Within r2SCAN+U+rVV10, triclinic Tl<sub>3</sub>WI<sub>2</sub>Cl<sub>6</sub> [No. 2] is found to have a cell volume V (Z = 1) of 379.1 Å³. Within optB86b-vdW, SrMg3SiN4 [I41/a] is found to have a volume of the unit cell (144 atoms) of 1812 Å³. monoclinic Tl<sub>8</sub>Co<sub>3</sub>Cl<sub>14</sub> [No. 12] was studied in r2SCAN+U+rVV10, where its unit cell volume equals 1337 Å³ and its number of formula units Z equals 2. Within DFT (r2SCAN), hexagonal ZrNi<sub>3</sub>Ga<sub>2</sub> [No. 194] is found to have a cell volume of 162.7 Å³, a number of formula units Z of 2 and a volume per atom of 13.56 Å³. Within DFT (r2SCAN), orthorhombic HfTi<sub>3</sub>O<sub>8</sub> [No. 71] is found to have a unit cell volume of 262.5 Å³ and a number of formula units Z of 2. Within HSE03+SOC, trigonal RhCu<sub>2</sub>Al<sub>3</sub> [No. 164] is found to have a unit-cell volume of 79.22 Å³, a number of atoms in the cell of 6 and a volume per atom of 13.20 Å³. Within DFT (PBE), monoclinic LiBSe<sub>2</sub> [No. 8] (remark: doubtful: it relaxed to a cell whose proportions differ from the given one's by over 8%) is found to have a unit cell volume of 181.0 Å³, a number of formula units Z of 2 and a volume per atom of 22.63 Å³. monoclinic BaAg<sub>2</sub>SnSe<sub>4</sub> [No. 3] was studied in DFT (r2SCAN), where its cell volume V equals 439.7 Å³ and its number of formula units Z equals 2. Within optB88-vdW, rhombohedral SrZnAsI [No. 166] is found to have a volume of the unit cell (hexagonal axes) of 736.7 Å³ and a number of atoms in the cell of 24. B8 MgTe was studied in r2SCAN+rVV10, where its unit cell volume equals 104.1 Å³ and its number of atoms in the cell equals 4. orthorhombic GeSe<sub>2</sub> [No. 72] was studied in HSE06+D3, where its unit cell volume equals 328.2 Å³ and its number of atoms in the cell equals 12. Within PBEsol+D3, cubic Au<sub>2</sub>S [No. 224] is found to have a unit cell volume (Z = 2) of 140.8 Å³. Within DFT (r2SCAN), orthorhombic Ni<sub>2</sub>AlB<sub>2</sub> [No. 65] is found to have a volume of the conventional unit cell of 91.40 Å³ and a number of atoms in the cell of 10. rhombohedral Ni<sub>3</sub>Sn<sub>2</sub>As<sub>2</sub> [No. 166] was studied in DFT (r2SCAN), where its volume of the unit cell (hexagonal axes, 21 atoms) equals 344.4 Å³. Within rev-vdW-DF2, monoclinic CTe<sub>3</sub>O [No. 8] is found to have a conventional cell volume of 444.7 Å³ and a number of formula units Z of 4. Within rSCAN, CoPt3 [P4/mmm] is found to have a unit cell volume (4 atoms) of 57.34 Å³.